Task: estimate the HSE06 hybrid DFT result for GaScCu$_2$S$_4$ [I$\bar{4}$].
Answer: ΔE$_f$ -1.02 eV per atom

Task: estimate the r2SCAN meta-GGA result for a neutral Zn vacancy in zinc-blende ZnS [F-43m] (Zn-rich).
Answer: E$_{form}$ 4.65 eV

Task: estimate the PET-OMat-S (machine-learned potential) result for PtFeSc$_2$ [P4/mmm].
Answer: lowest ω$_{opt}$(Γ) (< 0 if imaginary) 133.4 cm^-1

Task: estimate the r2SCAN and r2SCAN+rVV10 result for Ba3YInS6 [R-3c].
Answer: ε$_s$ 14.6

Task: estimate the r2SCAN meta-GGA result for Na₄ScNp₃S₈ [R3̄m].
Answer: electron effective mass m* 0.53 mₑ

Task: estimate the r2SCAN meta-GGA result for Ca2BiSbO6 [R3].
Answer: powder d$_{eff}$ 3.88 pm/V, max. d$_{SHG}$ (all polarizations parallel) 5.81 pm/V and Miller coefficient 0.094 pm/V

Task: estimate the r2SCAN meta-GGA result for luzonite Ga$_{0.75}$Al$_{0.25}$As.
Answer: electric field gradient V$_{zz}$ at Ga 0.073 ×10²¹ V/m², η$_Q$(Ga) 0.00, magnitude of C$_Q$(Ga) 0.303 MHz, highest NQR transition frequency for Ga 0.152 MHz, electric field gradient V$_{zz}$ at Al 0.00 ×10²¹ V/m² and electric field gradient V$_{zz}$ at As -4.94 ×10²¹ V/m²

Task: estimate the PBEsol+DMFT result for Cu$_2$Ca$_4$S$_5$O [C2/m].
Answer: largest screened d-shell local moment in the paramagnetic phase 0.015 Bohr magnetons and largest instantaneous d-shell moment m$_{inst}$ 0.527 Bohr magnetons

Q: What does r2SCAN meta-GGA give for Ga$_4$ZnIr$_3$Sr$_2$ [P$\bar{4}$m2]?
A: The elastic stiffness C11 is 151 GPa, the elastic stiffness C12 is 65.3 GPa, the elastic stiffness C13 is 96.7 GPa, the elastic stiffness C33 is 154 GPa, the elastic stiffness C44 is 36.8 GPa and the elastic stiffness C66 is 21.2 GPa.

Q: What does vdW-DF-cx give for NbZrN [P4/nmm]?
A: The ΔE$_f$ is -1.42 eV per atom.

Task: estimate the r2SCAN+rVV10 result for C$_{12}$H$_{11}$N$_5$O [P2$_1$].
Answer: B/G 2.36, speed of longitudinal sound waves 4.00 km s⁻¹, transverse wave speed c$_T$ 2.08 km s⁻¹, average elastic wave velocity v$_m$ 2.33 km s⁻¹, characteristic Debye temperature Θ 327 K and κ$_L$,min 1.0 W m⁻¹ K⁻¹

Q: What does PET-MAD-S 1.6 (machine-learned potential) give for AuNaTe [F$\bar{4}$3m] (remark: without LO-TO splitting)?
A: The highest-frequency Γ mode without LO–TO splitting is 179 cm^-1.